Simulation summary

Task: estimate the DFT-r2SCAN result for AlTiV4 (Cmmm) (remark: The state that began with all its spins parallel has lost its moments, and lies 29 meV per spin above this order in r2SCAN, which is far less than parallel spins do in the model. So its spins don't follow the model, and none of these values can be relied on).
Answer: Curie–Weiss temperature -671 K

Task: estimate the DFT-r2SCAN result for K2O4Rb2Ru (C2/m).
Answer: Curie–Weiss temperature -1.1 K